Sc4GeTe2S (space group P2/m) by r²SCAN => density of states at the Fermi energy 0.41 per eV per atom
Al5NiLa3 (space group P-62m) by r²SCAN => density of states at the Fermi energy 0.54 per eV per atom
InZnNb2 (space group P4/mmm) by r²SCAN => density of states at the Fermi energy 0.36 per eV per atom
Al7Au4Sc3 (space group C2/m) by r²SCAN => density of states at the Fermi energy 0.32 per eV per atom
Ir2CoCa2 (space group Immm) by r²SCAN => density of states at the Fermi energy 0.42 per eV per atom
Ba6N3Se (space group P2_1/m) by r2SCAN+rVV10 => density of states at the Fermi energy 0.10 per eV per atom
GaPtNb2 (space group P4/mmm) by r²SCAN => density of states at the Fermi energy 0.73 per eV per atom
Rh4ZrHf2Si4 (space group Immm) by r²SCAN => density of states at the Fermi energy 0.48 per eV per atom
CaPd5Au2 (space group I4/mmm) by r²SCAN => density of states at the Fermi energy 0.53 per eV per atom
Tm4Rh7Ge6 (space group Im-3m) by r²SCAN => density of states at the Fermi energy 0.47 per eV per atom
AlFeLa4 (space group P-1) by r²SCAN => density of states at the Fermi energy 0.85 per eV per atom
Sn2Sc2Y2C (space group I4/mmm) by r²SCAN => density of states at the Fermi energy 0.042 per eV per atom
BiGaY2 (space group Cmcm) by r2SCAN+rVV10 => density of states at the Fermi energy 0.35 per eV per atom
SnMoV4 (space group Cmmm) by r²SCAN => density of states at the Fermi energy 0.80 per eV per atom
Al3GaAg4Sr2 (space group P-4m2) by r²SCAN => density of states at the Fermi energy 0.47 per eV per atom
Bi6SnCa2 (space group C2/m) by r2SCAN+rVV10 => density of states at the Fermi energy 0.39 per eV per atom
Ag2CuPd8 (space group C2/m) by r²SCAN => density of states at the Fermi energy 0.96 per eV per atom
MnCa2Ge2 (space group C2/m) by r²SCAN => density of states at the Fermi energy 0.24 per eV per atom
ZnPd3B (space group Cc) by r²SCAN => density of states at the Fermi energy 0.19 per eV per atom
Sn3Ca2 (space group P4/mbm) by r²SCAN => density of states at the Fermi energy 0.42 per eV per atom
Cu5AgZn2 (space group Amm2) by r²SCAN => density of states at the Fermi energy 0.25 per eV per atom
PtBi3O7 (space group C222_1) by r²SCAN => density of states at the Fermi energy 0.30 per eV per atom
Ga2PdRhSc4 (space group R-3m) by r²SCAN => density of states at the Fermi energy 0.54 per eV per atom
Zn16RhLa2 (space group R3m) by r²SCAN => density of states at the Fermi energy 0.42 per eV per atom